Calculated properties

At the r²SCAN level, SrScB12 [P4/mmm] shows an electrons per atom (filled shells, Sc 3d) of 1.5, a band centre from the Fermi level (filled shells, Sc 3d) of -2.77 eV, an electrons per atom (filled shells, B 2p) of 2.5 and a band centre from the Fermi level (filled shells, B 2p) of -5.40 eV.